DFT results

| Formula | Space group | Method | Remark | Result |
|---|---|---|---|---|
| KCuRuF7 | C2/c | DFT-r2SCAN | - | net magnetic moment 0.00 μB/formula unit |
| KEuSiS4 | P21 | rev-vdW-DF2 | - | magnetic moment 6.00 μB/formula unit |
| MgRu2P | Fm-3m | DFT-r2SCAN | - | total magnetic moment 0.00 μB/formula unit |
| Heusler Ni₂MnSb | - | DFT-r2SCAN | - | magnetic moment 4.31 μB per formula unit |
| monoclinic manganese sulfite | P2₁/c | r2SCAN+U | - | total magnetic moment 0.00 μB per formula unit |
| monoclinic AlFeBi₂O₆ | C2/m | DFT (LDA) | doubtful; other calculations of this phase find no net moment | total magnetic moment 2.42 μB/formula unit |
| CeIr4Al4 | P4/nmm | DFT-r2SCAN | the magnetic order is undecided | magnetic moment per formula unit 0.80 μB |
| hexagonal Cd₂La | P6/mmm | DFT-r2SCAN | - | M_tot 0.29 μB per formula unit |
| cubic PtKP | P2₁3 | DFT-r2SCAN | - | M_tot 0.00 μB per formula unit |
| tetragonal NiK₂Te₄ | I4/m | r2SCAN+rVV10 | - | M_tot 0.00 μB per formula unit |
| rhombohedral In₂Zn₂S₅ | R3m | r2SCAN+rVV10 | - | net magnetic moment 0.00 μB per formula unit |
| monoclinic NbZnMgLaN₄ | Cc | DFT-r2SCAN | - | net magnetisation per formula unit 0.00 Bohr magnetons |
| tetragonal MgLiBN₂ | I4̄m2 | DFT-r2SCAN | - | magnetic moment 0.00 μB/formula unit |
| orthorhombic AuY₃ | Pnma | DFT-PBEsol | - | net magnetic moment 0.00 μB per formula unit |
| trigonal TcNa₂F₆ | P3̄m1 | DFT-r2SCAN | - | total spin moment 0.00 μB per formula unit |
| cubic TcTa | Pm3̄m | DFT-r2SCAN | - | total magnetic moment 0.00 μB per formula unit |
| tetragonal TaRuBa₂O₆ | P4/mmm | WC | another spin order may be lower | net magnetisation per formula unit 1.04 Bohr magnetons |
| elpasolite K2NaScF6 | Fm-3m | r2SCAN0 | - | total spin moment per formula unit 0.00 μB |
| anti-ThCr2Si2-type BiLa₂O₂ | - | DFT-PBEsol | - | magnetic moment 0.00 μB per formula unit |
| tetragonal In₂IrMg | P4₂/mnm | DFT-r2SCAN | - | magnetic moment 0.00 μB per formula unit |
| Hf3Zn3N | Fd-3m | r2SCAN+rVV10 | - | net moment per formula unit 0.00 μB |
| V2B2N | R-3m | DFT-PBE | - | magnetic moment 0.00 μB/formula unit |
| tetragonal RhGaCuO₄ | P4₁22 | r2SCAN+U | - | net magnetic moment 1.00 μB per formula unit |
| hexagonal AlCu₃Nb₂ | P6₃/mmc | vdW-DF2 | - | net moment 0.00 μB/formula unit |